Task: estimate the r2SCAN meta-GGA result for FeAl7Ta16O48 in Cmmm, no. 65.
Answer: unit cell volume (144 atoms) 1554 Å³

Q: What does r2SCAN meta-GGA give for BiScSe3 in P2_1/m, no. 11?
A: The conventional cell volume (Z = 2) is 283.4 Å³ and the volume per atom is 28.34 Å³.